{"compound": "tetragonal BGa3Sb4", "space_group": "P-4m2", "method": "r2SCAN0", "cell volume (Z = 1) [Å³]": 203.6}
{"compound": "Na5PO4Te", "space_group": "P4/nmm", "method": "HSEsol+SOC", "unit cell volume [Å³]": 409.2, "number of formula units Z": 2}